Calculated properties

crystal & symmetry & system & theory & remark & result \\
\hline
In$_5$P$_3$As$_2$ & R-3m & (11-20) surface, 3.9 Å film & LDA & - & N(E) within ~0.2 eV of E$_F$ 0.322 states/eV per atom \\
gold antimonide (Au$_2$Sb) & P6$_3$/mmc & (0001) surface, 12.8 Å film & LDA & - & N(E) within ~0.2 eV of E$_F$ 0.437 states/eV per atom \\
PtNi4Al5 & P4/mmm & - & OFR2 & - & N(E) within ~0.2 eV of E$_F$ 0.408 states/eV per atom \\
intermetallic Ru$_2$Ni & P-3m1 & - & PBEsol & - & N(E) within ~0.2 eV of E$_F$ 1.392 states/eV per atom; average band velocity magnitude at E$_F$ 3.640 10⁵ m/s; Hill shear modulus 144.3 GPa; isotropic Young's modulus in the Voigt–Reuss–Hill (VRH) scheme 371.2 GPa; C$_{11}$ 525.5 GPa; C$_{12}$ 219.6 GPa \\
intermetallic NbCu$_3$ & I4/mmm & - & MS-B86bl & - & N(E) within ~0.2 eV of E$_F$ 0.375 states/eV per atom; average band velocity magnitude at E$_F$ 4.131 10⁵ m/s \\
W$_3$Ta$_2$CN$_4$ & P-6m2 & - & HSE06 & - & N(E) within ~0.2 eV of E$_F$ 0.276 states/eV per atom \\
MAX-phase InZr$_2$N & - & -1% uniaxial strain along [0001] & PBEsol & - & N(E) within ~0.2 eV of E$_F$ 0.412 states/eV per atom; elastic strain energy 0.836 meV atom⁻¹; uniaxial tensile stress (negative in compression) -1.716 GPa \\
V$_2$Nb$_2$CN$_3$ & P3m1 & (11-20) surface, 7.2 Å film & r2SCAN & doubtful & N(E) within ~0.2 eV of E$_F$ 0.276 states/eV per atom; spin polarization near E$_F$ 49.29 %; maximum spin magnetic moment on a single atom 1.366 Bohr magnetons \\
hexagonal SnNi$_3$ & - & +1.6% biaxial strain in the (0001) plane & LDA & - & N(E) within ~0.2 eV of E$_F$ 0.621 states/eV per atom; elastic strain energy 6.583 meV atom⁻¹; mean biaxial stress (tension positive) 4.926 GPa \\
intermetallic Ti$_2$V$_3$Cu & R-3m & - & HSE06 & - & N(E) within ~0.2 eV of E$_F$ 0.825 states/eV per atom \\
Co2NiAl4 & R3m & (11-20) surface, 6.8 Å film & HSE06 & - & N(E) within ~0.2 eV of E$_F$ 0.295 states/eV per atom; spin polarization near E$_F$ 13.90 %; maximum spin magnetic moment on a single atom 1.815 Bohr magnetons \\
Al4NAs3 & Amm2 & - & r2SCAN & doubtful: the average over energy may be far from the value at the Fermi level itself, and can even change the other way & N(E) within ~0.2 eV of E$_F$ 0.076 states/eV per atom \\